r²SCAN run on ScMgAl2 in P4/mmm, no. 123 finished: bulk modulus B = 75 GPa
r2SCAN+SOC run on RaMgAsH in P3m1, no. 156 finished: electron effective mass = 0.33 m0